Simulation summary

When LiSrPO₄ in P6₁ is calculated with r2SCAN meta-GGA, the electron effective mass m* is 0.56 m0. When KLiZnS₂ in I-4m2 is calculated with r2SCAN meta-GGA, the electron effective mass m* is 0.30 m0. When Co₂Fe₃Nb(PO₄)₆ in R3 is calculated with r2SCAN+U, the electron effective mass m* is 25.00 m0. When BaAlSbSe₄ in P2₁/m is calculated with r2SCAN+rVV10, the electron effective mass m* is 0.86 m0. We ran r2SCAN+rVV10 on RbCd₃Cl₇ in C2/m and found that its electron effective mass m* is 0.40 m0. We ran r2SCAN+rVV10 on BeSe in P4/nmm and found that its electron effective mass m* is 0.43 m0. When FrCu2Cl6 in C2/m is calculated with r2SCAN+rVV10, the electron effective mass m* is 1.70 m0. When Ca₅As₂OS in Cmc2₁ is calculated with r2SCAN meta-GGA, the electron effective mass m* is 0.40 m0. When BiSbTeO6 in P-31c is calculated with r2SCAN meta-GGA, the electron effective mass m* is 0.51 m0. We ran r2SCAN meta-GGA on SrMgF₄ in P2₁/c and found that its electron effective mass m* is 0.55 m0. When LuScCu₂O₂S₂ in P4mm is calculated with PBEsol+U+D3(BJ)-ATM, the electron effective mass m* is 0.34 m0. We ran r2SCAN meta-GGA on Ac3CrN5 in I4/mcm and found that its electron effective mass m* is 0.97 m0. When Sr₂NbWO₆ in Fm-3m is calculated with r2SCAN+U, the electron effective mass m* is 0.67 m0. When CO₂ in P4₂/mnm (at 1.5 GPa) is calculated with SCAN+rVV10, the electron effective mass m* is 0.78 m0. We ran r2SCAN meta-GGA on AuGaO2 in R-3m and found that its electron effective mass m* is 0.41 m0. When PHSF2 in P21/c is calculated with r2SCAN+rVV10, the electron effective mass m* is 1.00 m0.